First-principles data

When cubic Fe2CoSn in F-43m is calculated with r²SCAN, the net moment is 6.37 μB/formula unit. When VZr2Se3S3 in P1 is calculated with r2SCAN+D3(BJ) (remark: another spin order may be lower), the net moment is 1.01 μB/formula unit. When cubic Ni2AlO4 in Fd-3m is calculated with r²SCAN (remark: the magnetic order is undecided), the net moment is 3.00 μB/formula unit. We ran r²SCAN on orthorhombic BaHo2PtO5 in Pnma (remark: 4f moments left out) and found that its net moment is 0.00 μB/formula unit.